Calculated properties

* Ba2GeAs2 [P21/c], (010) surface, ending in Ba over Ba and 2 As: r²SCAN+rVV10 γ<sub>surf</sub> 0.74 J/m^2
* cubic Ca-Pt-Sn compound CaPt<sub>2</sub>Sn<sub>3</sub>(110) surface [Pn-3m]: GGA-PBEsol γ<sub>surf</sub> 0.92 J/m^2
* trigonal Mg<sub>2</sub>SiO<sub>4</sub> (dimagnesium silicate) [P-3m1], (02-21) face: r²SCAN (remark: may be polar) γ<sub>surf</sub> 1.63 J/m^2
* SrSn4 [Cmcm], (110) surface, 4.6 Å film: HSE (remark: doubtful: it includes the strain energy of another functional's geometry) γ<sub>surf</sub> 0.50 J/m^2
* tetragonal Fe-Co compound FeCo<sub>3</sub>(110) surface [P4/mmm], FeCo<sub>3</sub> termination above FeCo<sub>3</sub>: r²SCAN γ<sub>surf</sub> 2.59 J/m^2
* L21 MnCo<sub>2</sub>Al(110) surface, 6.0 Å thick: PBEsol+SOC γ<sub>surf</sub> 2.70 J/m^2
* Ag5Cu4 [Fmm2], (010) surface, 17.6 Å film: GGA-PBEsol γ<sub>surf</sub> 1.19 J/m^2
* Rh3Te4 [C2/m], (100) surface, ending in half a plane of Rh over Te: r²SCAN γ<sub>surf</sub> 0.64 J/m^2
* tetragonal tungstia(111) surface [P4/nmm], half a plane of O termination above W: r²SCAN γ<sub>surf</sub> 0.55 J/m^2
* rhombohedral yttrium scandium nitride (YScN<sub>2</sub>) [R-3m], (10-10) face, 5.7 Å thick: r²SCAN γ<sub>surf</sub> 2.84 J/m^2
* CsC8 [P6/mmm], (0001) surface: r²SCAN γ<sub>surf</sub> 0.21 J/m^2
* Ti6N [P-31c], (2-1-11) surface: r²SCAN γ<sub>surf</sub> 2.32 J/m^2
* cubic Zn-Al compound ZnAl<sub>3</sub>(221) surface [Pm-3m]: r²SCAN γ<sub>surf</sub> 0.91 J/m^2
* cubic Th-Os compound Th<sub>4</sub>Os<sub>3</sub>(100) surface [I-43d]: r²SCAN (remark: perhaps lowered by a distortion) γ<sub>surf</sub> 1.31 J/m^2
* Rb2NaFeF6 [Fm-3m], (100) surface: r²SCAN+U γ<sub>surf</sub> 0.51 J/m^2
* monoclinic CuCrP<sub>2</sub>S<sub>6</sub> (copper chromium thiophosphate) [C2], (001) face: r²SCAN+rVV10 γ<sub>surf</sub> 0.15 J/m^2